Calculated properties

Formula  Symmetry  Case  Method  Remark  Result  measured
carobbiite (KF)  -  (111) plane strained biaxially by -1.6%  DD-RSH-CAM  -  computed bandgap 12.55 eV  unstrained KF (Fm-3m): band gap 10.8 eV
amorphous Al54Y31Si15 oxide  -  -  r2SCAN+rVV10  a learned potential made the glass  cv (harmonic, 500 K) 0.761 kJ/(kg K); cv (harmonic, 600 K) 0.797 kJ/(kg K)  -
Mo4SiC2P  P-6m2, No. 187  -  BEEF-vdW  -  average volume per atom 12.8 Å^3/atom  -
Mg2Pt5Ga  Pbam  -  DFT-r2SCAN  -  volume-normalised absorption cross-section of a small spherical particle in water over 400–700 nm 14 μm²/μm³; volume-normalised absorption cross-section of a small spherical particle in water over 700–1350 nm 3.4 μm²/μm³  -
Cr3Pt12Al  P4/mmm, No. 123  -  DFT-r2SCAN  -  relative change in magnetic moment per unit volumetric strain, (dM/M)/(dV/V) 0.86; incompressibility K 240 GPa  -
LaMg2TaN4  Pmn21, No. 31  -  DFT-r2SCAN  signs depend on the cell's orientation  electronic contribution to the electro-optic coefficient r33 1.10 pm/V; electronic contribution to the electro-optic coefficient r51 -0.94 pm/V; electronic contribution to the electro-optic coefficient r13 -0.89 pm/V; electronic contribution to the electro-optic coefficient r42 -0.51 pm/V; electronic contribution to the electro-optic coefficient r23 -0.54 pm/V  -
La4AsPS2  P2/m, No. 10  -  r2SCAN+rVV10  -  number of electrons in occupied 5d states per La atom 2.0; number of electrons in occupied 4f states per La atom 0.2; barycentre of the filled part of the La 4f band referenced to the Fermi energy -2.41 eV; number of electrons in occupied 4s states per As atom 1.4; barycentre of the filled part of the As 4s band referenced to the Fermi energy -10.49 eV; number of electrons in occupied 4p states per As atom 3.7  -
ordered MgIn0.8Ga0.2  P4/mmm, No. 123  -  DFT-r2SCAN  -  ΔEf -0.13 eV per atom  -
Li3AgF6  R3, No. 146  -  DFT-r2SCAN  -  ρ 3.87 g cm⁻³; E_compound − E_competing phases 40 meV atom⁻¹; cohesive energy (E_coh) 3.65 eV per atom  -
Cu3AsS4  Pmn21, No. 31  -  DFT-r2SCAN  -  Cu a-axis RMS displacement at 298 K 0.121 Å; rms displacement u_rms of Cu along [010] at T = 298 K 0.118 Å; root-mean-square displacement of copper along the c axis at 298 K 0.112 Å; As a-axis RMS displacement at 298 K 0.085 Å; rms displacement u_rms of As along [010] at T = 298 K 0.083 Å; root-mean-square displacement of arsenic along the c axis at 298 K 0.079 Å  -
Na5OI2Br  Immm  -  r2SCAN+rVV10  -  E_hull 51 meV atom⁻¹; cohesive energy (E_coh) 2.92 eV per atom; ρ 3.38 g cm⁻³; E_form (SOC) -1.480 eV per atom  -
Y8GaTe4S3  R-3m, No. 166  -  r2SCAN+rVV10  -  dNN(Y–S) 2.77 Å; dNN(Y–Ga) 2.80 Å; dNN(Y–Te) 3.10 Å  -